DFT-r2SCAN run on AgAsS2 [P21] finished: electric field gradient Vzz at Ag = 8.69 ×10²¹ V/m², electric field gradient asymmetry η at the silver nucleus = 0.92, electric field gradient Vzz at As = -17.9 ×10²¹ V/m², electric field gradient asymmetry η at the arsenic nucleus = 0.41, absolute value of the nuclear quadrupole coupling constant of arsenic = 135 MHz, highest pure quadrupole resonance frequency of arsenic = 69.2 MHz